{"compound": "C30H30Gd2N2O16", "space_group": "P-1", "method": "r2SCAN+rVV10", "Curie Weiss temperature [K]": 0.15}
{"compound": "Mg1 O18 Sr6 W4", "space_group": "P1", "method": "r2SCAN+U", "Curie Weiss temperature [K]": -4.9}
{"compound": "Sn1 V3", "space_group": "Cmcm", "method": "r2SCAN meta-GGA", "remark": "With all its spins parallel, the crystal lies 100 meV per spin above this order in r2SCAN, which is far more than in the model. So its spins don't follow the model, and none of these values can be relied on", "Curie Weiss temperature [K]": 133}
{"compound": "Sr2CoO4", "space_group": "Cmce", "method": "r2SCAN+U", "Curie Weiss temperature [K]": 288}
{"compound": "Cr3 Hf2 V1", "space_group": "R-3m", "method": "r2SCAN meta-GGA", "Curie Weiss temperature [K]": -2400}
{"compound": "VIrPt2", "space_group": "Ama2", "method": "r2SCAN meta-GGA", "Curie Weiss temperature [K]": 135}
{"compound": "TlSrFe2Cl8", "space_group": "C2/m", "method": "r2SCAN meta-GGA", "Curie Weiss temperature [K]": 14}
{"compound": "iron(III) vanadate-I", "method": "r2SCAN+U", "remark": "Some of its fitted couplings may be false, so none of these values can be relied on", "Curie Weiss temperature [K]": -53}
{"compound": "K4 Mn1 O4", "space_group": "P-1", "method": "r2SCAN+U", "Curie Weiss temperature [K]": 2.9}
{"compound": "Cl6 Cu1 Fe2", "space_group": "Cc", "method": "r2SCAN+U+rVV10", "Curie Weiss temperature [K]": -61}
{"compound": "Cs2CuMoS4", "space_group": "Fddd", "method": "r2SCAN+rVV10", "Curie Weiss temperature [K]": -29}
{"compound": "potassium octafluororhenate(VI) (K2ReF8)", "space_group": "Pnma", "method": "r2SCAN meta-GGA", "Curie Weiss temperature [K]": -1.4}
{"compound": "Cr3 Na3 Ni1 S8", "space_group": "R-3m", "method": "r2SCAN meta-GGA", "Curie Weiss temperature [K]": -26}